DFT results

Task: estimate the r²SCAN+rVV10 result for TlBiSe2 [P-3m1].
Answer: conventional cell volume 242.6 Å³ and number of formula units Z 2